Simulation summary

Crystal  Symmetry  Theory  Grüneisen parameter at 300 K  Cp at 300 K [J/(mol K)]  S(298.15 K) [J/(mol K)]  expt.
zinc-blende CdTe  -  DFT (PBEsol)  0.534  48.80  94.82  Grüneisen parameter 0.52 (high-temperature value, thermal expansion), heat capacity 50.4 J/(mol K) (300 K), standard entropy 100 J/(mol K) (single crystal, 298 K)
fcc La  Fm-3m  DFT (PBEsol)  0.139  25.96  58.96  La (III): standard entropy 13.7 cal/(mol K) (298 K); La (P63/mmc): Grüneisen parameter 1 (approximate), heat capacity 27.6 J/(mol K) (298 K)
ordered Mg₀.₅Cd₀.₅Te  P4̄m2  DFT (PBEsol)  0.414  47.90  86.40  -